| compound | symmetry | theory | E_above_hull [meV per atom] | E_coh [eV atom⁻¹] | density of states at the Fermi energy [per eV per atom] | Sommerfeld parameter γ from the bare DOS at EF [mJ/(mol K²)] | crystallographic density Dx [g cm⁻³] |
|---|---|---|---|---|---|---|---|
| Al2BaZn6 | P4/mmm, #123 | r²SCAN | 121 | 2.12 | 0.31 | 6.66 | 5.73 |